Q: What does HSE give for rhombohedral Na2InBiI6 [#146]?
A: The cell volume (hexagonal axes) is 1282 Å³ and the number of atoms in the cell is 30.

Q: What does HISS+SOC give for tetragonal AgGaZn5 [#123]?
A: The conventional cell volume is 117.1 Å³, the number of formula units Z is 1 and the volume per atom is 16.72 Å³.

Task: estimate the SCAN result for ZrTaVSi6 [P2].
Answer: cell volume (9 atoms) 129.8 Å³

Q: What does PBE+U give for Sm2MnSbO7 [Imma]?
A: The unit-cell volume (44 atoms) is 574.2 Å³ and the volume per atom is 13.05 Å³.

Task: estimate the r²SCAN result for triclinic La4Cu3IrO12 [#2].
Answer: unit cell volume (Z = 1) 244.0 Å³

Task: estimate the r2SCAN+D3(BJ) result for monoclinic arsenic monosulfide (AsS) [#12] (remark: doubtful: it relaxed to a cell whose proportions differ from the given one's by over 8%).
Answer: unit cell volume 194.2 Å³ and number of formula units Z 4

Task: estimate the HISS result for orthorhombic Ag3InCu2Sn2 [#38] (remark: doubtful: it relaxed to a cell whose proportions differ from the given one's by over 8%).
Answer: cell volume (16 atoms) 297.6 Å³ and volume per atom 18.60 Å³

Q: What does PET-OMat-S (machine-learned potential) give for tetragonal MgSc2Au2 [#127]?
A: The volume of the conventional unit cell is 207.5 Å³ and the number of formula units Z is 2.

Q: What does HSE06+D3(BJ) give for monoclinic Al4Se3S3 [#8]?
A: The conventional cell volume is 405.7 Å³, the number of formula units Z is 2 and the volume per atom is 20.29 Å³.

Task: estimate the GGA-PBEsol result for orthorhombic Ta2Mn2FeAl [#63].
Answer: unit cell volume (Z = 4) 318.3 Å³ and volume per atom 13.26 Å³

Task: estimate the r²SCAN result for LiNi5Sn3 [P3m1].
Answer: unit cell volume 125.8 Å³ and number of atoms in the cell 9

Q: What does r2SCAN+rVV10 give for orthorhombic ZrMnP2S [#57]?
A: The volume of the conventional unit cell (Z = 4) is 344.2 Å³.